Calculated properties

ordered BaSe0.2S0.8 (space group Immm), at 300 K by r2SCAN+rVV10 => cubic forces at classical thermal displacements percent of harmonic 19, four phonon percent of heat carrying phonons scattering 8, tunnelling percent of conductivity 5
calcium lead manganese chloride (CaPbMnCl6) (space group P-31c), at 300 K by r2SCAN+U+rVV10 => cubic forces at classical thermal displacements percent of harmonic 28, four phonon percent of heat carrying phonons scattering 19, tunnelling percent of conductivity 35
CaSc2VO6 (space group P1), at 300 K by r2SCAN+U => cubic forces at classical thermal displacements percent of harmonic 15, four phonon percent of heat carrying phonons scattering 4, tunnelling percent of conductivity 10
EuBi2O4I (space group P4/mmm), at 300 K by DFT-r2SCAN => cubic forces at classical thermal displacements percent of harmonic 16, four phonon percent of heat carrying phonons scattering 14, tunnelling percent of conductivity 3
yttrium indium aluminum sulfide (YIn2AlS6) (space group C2/c), at 300 K by r2SCAN+rVV10 => cubic forces at classical thermal displacements percent of harmonic 19, four phonon percent of heat carrying phonons scattering 10, tunnelling percent of conductivity 13
AgO5Se2 (space group C2/c), at 300 K by r2SCAN+rVV10 => cubic forces at classical thermal displacements percent of harmonic 17, four phonon percent of heat carrying phonons scattering 12, tunnelling percent of conductivity 10
La3O3S (space group R-3), at 300 K by DFT-r2SCAN => cubic forces at classical thermal displacements percent of harmonic 16, four phonon percent of heat carrying phonons scattering 3, tunnelling percent of conductivity 3
B36CCa2Si9 (space group Cm), at 300 K by DFT-r2SCAN => cubic forces at classical thermal displacements percent of harmonic 14, four phonon percent of heat carrying phonons scattering 1, tunnelling percent of conductivity 1
Br3OTa (space group C2/m), at 600 K by r2SCAN+rVV10 => cubic forces at classical thermal displacements percent of harmonic 24, four phonon percent of heat carrying phonons scattering 20, tunnelling percent of conductivity 9
Al3Ca3O14SbSi2 (space group P321), at 600 K by DFT-r2SCAN => cubic forces at classical thermal displacements percent of harmonic 20, four phonon percent of heat carrying phonons scattering 28, tunnelling percent of conductivity 65
cobalt manganese oxide (CoMn2O4) (space group I41/amd), at 600 K by r2SCAN+U => cubic forces at classical thermal displacements percent of harmonic 24, four phonon percent of heat carrying phonons scattering 10, tunnelling percent of conductivity 7
scandium vanadium telluride (Sc2VTe4) (space group Cm), at 600 K by r2SCAN+rVV10 => cubic forces at classical thermal displacements percent of harmonic 26, four phonon percent of heat carrying phonons scattering 9, tunnelling percent of conductivity 6
BaO6SnTe (space group P312), at 300 K by DFT-r2SCAN => cubic forces at classical thermal displacements percent of harmonic 14, four phonon percent of heat carrying phonons scattering 7, tunnelling percent of conductivity 2
strontium nickel oxide (Sr4NiO6) (space group R-3c), at 600 K by r2SCAN+U => cubic forces at classical thermal displacements percent of harmonic 21, four phonon percent of heat carrying phonons scattering 8, tunnelling percent of conductivity 21
β-WB (space group Cmcm), at 300 K by DFT-r2SCAN => cubic forces at classical thermal displacements percent of harmonic 12, four phonon percent of heat carrying phonons scattering 5, tunnelling percent of conductivity 0.00
gallium zirconium molybdenum oxide (GaZrMoO6) (space group P42nm), at 300 K by r2SCAN+U => cubic forces at classical thermal displacements percent of harmonic 14, four phonon percent of heat carrying phonons scattering 9, tunnelling percent of conductivity 16
AsNi3O8V (space group C2/m), at 600 K by r2SCAN+U => cubic forces at classical thermal displacements percent of harmonic 22, four phonon percent of heat carrying phonons scattering 6, tunnelling percent of conductivity 10
hafnium ruthenium antimonide (Hf2Ru3Sb2) (space group R3m), at 600 K by DFT-r2SCAN => cubic forces at classical thermal displacements percent of harmonic 17, four phonon percent of heat carrying phonons scattering 6, tunnelling percent of conductivity 3
titanium tantalum nitride (Ti7TaN8) (space group Fm-3m), at 600 K by DFT-r2SCAN => cubic forces at classical thermal displacements percent of harmonic 20, four phonon percent of heat carrying phonons scattering 30
high-temperature clinoenstatite (MgSiO3) (space group C2/c), at 300 K by DFT-r2SCAN => cubic forces at classical thermal displacements percent of harmonic 13, four phonon percent of heat carrying phonons scattering 7, tunnelling percent of conductivity 7
ZnNiF6 (space group R-3), at 600 K by r2SCAN+U => cubic forces at classical thermal displacements percent of harmonic 24, four phonon percent of heat carrying phonons scattering 17, tunnelling percent of conductivity 14
MgMo2O10P2 (space group P-1), at 600 K by r2SCAN+U => cubic forces at classical thermal displacements percent of harmonic 19, four phonon percent of heat carrying phonons scattering 24, tunnelling percent of conductivity 20
AuCe2OP2 (space group P-1), at 600 K by DFT-r2SCAN => cubic forces at classical thermal displacements percent of harmonic 28, four phonon percent of heat carrying phonons scattering 11, tunnelling percent of conductivity 11
yttrium ruthenium oxide (Y2Ru2O7) (space group Fd-3m), at 600 K by DFT-r2SCAN => cubic forces at classical thermal displacements percent of harmonic 19, four phonon percent of heat carrying phonons scattering 10, tunnelling percent of conductivity 17
sodium gallium oxide (NaGaO2) (space group R-3m), at 300 K by DFT-r2SCAN => cubic forces at classical thermal displacements percent of harmonic 16, four phonon percent of heat carrying phonons scattering 5, tunnelling percent of conductivity 2
FO3PSr (space group P21/c), at 300 K by DFT-r2SCAN => cubic forces at classical thermal displacements percent of harmonic 14, four phonon percent of heat carrying phonons scattering 19, tunnelling percent of conductivity 17
TmPO4 (space group I41/amd), at 600 K by DFT-r2SCAN => cubic forces at classical thermal displacements percent of harmonic 18, four phonon percent of heat carrying phonons scattering 9, tunnelling percent of conductivity 6
BiInO3 (space group R3c), at 300 K by DFT-r2SCAN => cubic forces at classical thermal displacements percent of harmonic 16, four phonon percent of heat carrying phonons scattering 11, tunnelling percent of conductivity 11
Al2Ga2O9Sb2 (space group Pbam), at 600 K by DFT-r2SCAN => cubic forces at classical thermal displacements percent of harmonic 19, four phonon percent of heat carrying phonons scattering 25, tunnelling percent of conductivity 28
Hf2La2O5Se2 (space group I4/mmm), at 600 K by DFT-r2SCAN => cubic forces at classical thermal displacements percent of harmonic 22, four phonon percent of heat carrying phonons scattering 12, tunnelling percent of conductivity 8
Cr2O(PO4) (space group C2/c), at 600 K by r2SCAN+U => cubic forces at classical thermal displacements percent of harmonic 20, four phonon percent of heat carrying phonons scattering 33, tunnelling percent of conductivity 23
titanium boride (Ti3B4) (space group Immm), at 300 K by DFT-r2SCAN => cubic forces at classical thermal displacements percent of harmonic 12, four phonon percent of heat carrying phonons scattering 1, tunnelling percent of conductivity 0.00